First-principles data

Q: What does r2SCAN+U give for Ca5Fe3O8 (space group No. 22)?
A: The volume of the conventional unit cell (64 atoms) is 794.9 Å³.